Calculated properties

We ran a dielectric-dependent hybrid+SOC on β-AlGaO3/β-Al1.5In0.5O3 on β-AlGaO3(001) (remark: this method failed a lab check: barrier for holes) and found that its VBO (β-AlGaO3 relative to β-Al1.5In0.5O3) is 0.015 eV.

When C2H5ClN4 in P21/c is calculated with r2SCAN+rVV10 shifted to the HSE06 gap, the real part of the refractive index for E ∥ c at 589 nm is 1.58, the real part of the refractive index for E ∥ b at 589 nm is 1.72 and the refractive index at 589 nm normal to the bc plane is 1.75.

We ran r²SCAN on VFeP in Pnma and found that its shear elastic modulus is 138 GPa, its tensile modulus is 345 GPa, its ν is 0.25, its calculated density is 6.77 g/cm³, its bulk modulus is 225 GPa and its universal elastic anisotropy index is 0.29.

When GdTiO3Cl in C2/m, no. 12 is calculated with r²SCAN, the Weiss constant θ is -0.76 K.

We ran r²SCAN on La2MgRh3Sn4 in P-4m2, no. 115 and found that its avg. Bader charge (La) is 1.56 e, its avg. Bader charge (Mg) is 1.51 e, its avg. Bader charge (Rh) is -1.16 e and its avg. Bader charge (Sn) is -0.29 e.

We ran r²SCAN on Ag2In2SiS6 in Cc, no. 9 and found that its stiffness matrix element C11 is 69.4 GPa, its stiffness matrix element C12 is 29.7 GPa, its stiffness matrix element C13 is 22.1 GPa, its stiffness matrix element C22 is 54.0 GPa, its stiffness matrix element C23 is 26.6 GPa and its stiffness matrix element C33 is 64.3 GPa.

We ran HSE on beta-CuAlO2 and found that its magnetic moment is 0.00 μB per atom.

When Ru2Rh3Pt4 in C2/m, no. 12 is calculated with optB88-vdW (remark: doubtful: it includes the strain energy of another functional's geometry), the ΔEf is -0.01 eV atom⁻¹.

We ran r²SCAN on Ba2RuOsO6 in R-3m, no. 166 and found that its barium 5p occupation number per atom is 5.9, its Ba 5p-band center vs. EF (occupied states) is -12.72 eV, its ruthenium 4d occupation number per atom is 6.3, its Ru 4d-band center vs. EF (occupied states) is -3.02 eV, its osmium 5d occupation number per atom is 5.4 and its Os 5d-band center vs. EF (occupied states) is -5.14 eV.

We ran r²SCAN on LaNi in Cmcm and found that its resistivity ρa at T = 300 K is 38 μΩ cm, its ρb(300 K) is 82 μΩ cm and its c-axis resistivity at 300 K is 31 μΩ cm.

We ran r²SCAN on Y3Rh8Zn in R3m, no. 160 and found that its real part of the dielectric function at 633 nm is -12 and its imaginary part of the relative permittivity at 633 nm is 30.

We ran r2SCAN+rVV10 on BaSeCl in Immm and found that its convex hull distance ΔE_hull is 26 meV/atom, its crystal binding energy relative to isolated atoms is 4.39 eV atom⁻¹ and its calculated density is 4.18 g/cm³.

When a vanadium-for-Si substitution in pseudocubic Si3P4 in P-43m, no. 215 is calculated with HSE, the (0/1-) thermodynamic transition level above the valence band edge is 0.71 eV and the (0/1-) thermodynamic transition level below the conduction band edge is 0.31 eV.

We ran r2SCAN+rVV10 with HSE06 band edges on a RuAl(110)/rock salt-structured MgO(001) stack and found that its n-type SBH is 3.31 eV.

When Pnnm CuSe2(010) on C2/m HgCdO2(010) is calculated with r2SCAN+rVV10 with HSE06 band edges (remark: this method failed a lab check: a barrier's change between two metals on one substrate), the n-type SBH is 0.64 eV and the p-type SBH is 1.21 eV.

When Zr4PtAl in I422, no. 97 is calculated with r²SCAN, the L* value is 80, the CIELAB a* (+ red, − green) is 3, the CIELAB b* (+ yellow, − blue) is 2 and the chroma (C*ab) is 4.